First-principles data

r2SCAN+rVV10 and r2SCAN gives F6Ge2Sn [C2/c, No. 15] an electron Frohlich coupling of 5.67, a hole Frohlich coupling of 7.69 and a mean longitudinal polar phonon of 35 meV. DFT-r2SCAN predicts that the 193Ir Mössbauer spectrum of CoIr2Zn [R3m] has a mean isomer shift against Ir metal of 0.22 mm/s. DFT-r2SCAN predicts that GeSiO4 [P3121] (at 300 K) has a frequency below which heat is carried (50%) of 56 cm-1 and a frequency below which heat is carried (90%) of 160 cm-1. DFT-r2SCAN predicts that AlGe4Ru5 [P4/mmm, No. 123] has a field gradient Vzz (Al) of 0.51 ×10²¹ V/m², a field gradient's asymmetry (Al) of 0.00, a quadrupole coupling size (Al) of 1.82 MHz and a highest NQR line (Al) of 0.547 MHz. DFT-r2SCAN gives the neutral V_Au defect in MgAgAs-type AuHoSn (under gold-rich conditions) a unrelaxed formation energy of 2.35 eV. DFT-r2SCAN gives AuC2SnZr4 [P-6m2, No. 187] a wavelength (dip in reflectance) of 660 nm and a reflectance (dip in reflectance) of 43 %. r2SCAN+rVV10 predicts that BiGaS5Ti [C2/m, No. 12] has a magnetic moment of 0.00 μB/atom. DFT-r2SCAN predicts that Sc2Mg2Ni [I4/mmm] has a mean Bader charge (Sc) of 1.28 e, a mean Bader charge (Mg) of -0.22 e and a mean Bader charge (Ni) of -2.13 e. DFT-HSE06 gives HfO8Sn3 [P-4m2, No. 115] (external pressure of 2.5 GPa) a volume of 13.5 Å³/atom. DFT-r2SCAN predicts that LaMnN4Sr [P21/m, No. 11] has a nearest neighbours (Mn–N) of 1.66 Å, a nearest neighbours (La–N) of 2.49 Å and a nearest neighbours (Sr–N) of 2.63 Å. derived from Eliashberg theory (on r2SCAN's linear response, with PBEsol's spin-orbit correction) predicts that BaLi3Sn2 [C2/m, No. 12] has a thermodynamic critical field at 0 K of 0 mT. DFT-r2SCAN gives Ca3Ga2Pt7 [R-3m, No. 166] (remark: metallic, and in good metals electrons carry most of the heat) a bulk over shear modulus of 2.31, a longitudinal sound speed of 4.29 km/s, a transverse sound speed of 2.25 km/s, a mean sound speed of 2.51 km/s, a Debye temperature of 284 K and a minimum lattice thermal conductivity of 0.70 W/(m K). DFT-r2SCAN predicts that AgMn4Se8Zn [F-43m, No. 216] has a shear modulus of 18.2 GPa, a Young's modulus of 50.1 GPa, a Poisson ratio of 0.37, a density of 5.55 g/cm³, a hydrostatic bulk modulus of 66.7 GPa and a universal anisotropy index of 1.6. DFT (LDA) predicts that an isolated sheet of zirconium triselenide (isotropic in-plane strain of +1.2%) has a calculated band gap of 0.22 eV. DFT-r2SCAN gives 2H-CuAlO2 [P63/mmc] (temperature: 300) a lattice thermal conductivity along c at 300 K by the Boltzmann equation in r2SCAN of 78.23 W/(m K) and a ratio of the lattice thermal conductivity to the linear expansion at 300 K in r2SCAN of 9.74 MW/m. Experimentally, CuAlO2 (delafossite, R-3m) has a thermal conductivity of 3.5 W/(m K) (298 K, bulk material). DFT-r2SCAN predicts that AgHf5In4 [P4/mmm, No. 123] has a volume of 20.8 Å³/atom. DFT-r2SCAN predicts that FePtV2 [P4/mmm, No. 123] has a sizes of spin moments (with spin-orbit coupling, Fe) of 1.62 μB. DFT-HSE06 predicts that Ag5LaZn7 (100) [C2, No. 5] (t_film = 9.1 Å) has a calculated band gap of 0.00 eV. r2SCAN+rVV10 predicts that a-AlBOxNy (Al:B = 67:33, O:N = 62:38) (remark: a learned potential made the glass) has a harmonic heat capacity (100 K) of 0.218 J/(g K), a harmonic heat capacity (150 K) of 0.391 J/(g K), a harmonic heat capacity (200 K) of 0.551 J/(g K), a harmonic heat capacity (250 K) of 0.688 J/(g K), a harmonic heat capacity (300 K) of 0.802 J/(g K) and a harmonic heat capacity (400 K) of 0.968 J/(g K). DFT-r2SCAN gives BiIn6Sn [P4/mmm, No. 123] an electrons per atom (filled shells, Sn 5p) of 2.3, a band centre from the Fermi level (filled shells, Sn 5p) of -2.92 eV, an electrons per atom (filled shells, Bi 6s) of 1.8, a band centre from the Fermi level (filled shells, Bi 6s) of -10.69 eV, an electrons per atom (filled shells, Bi 6p) of 3.0 and a band centre from the Fermi level (filled shells, Bi 6p) of -2.86 eV. DFT-r2SCAN gives the O 1s core level of post-perovskite calcium iridate (reference: IrO2, in space group 136) a binding energy from the Fermi level of 529.22 eV, a binding energy shift of -0.78 eV, an initial state part of the shift of -1.04 eV and a screening part of the shift of 0.27 eV. r2SCAN+rVV10 gives C16H16N6O12 [P-1, No. 2] an electrons per atom (filled shells, N 2p) of 2.5 and a band centre from the valence band top (filled shells, N 2p) of -7.27 eV. r2SCAN+rVV10 predicts that a hexagonal niobium disilicide (0001)/cubic LaPd3 (110) junction has a work of separation of 3.59 J/m², a shortest distance across of 2.29 Å and a contact potential of -0.09 eV. DFT-r2SCAN gives CoZn (100) [P4/mmm, No. 123] a work function of 4.34 eV.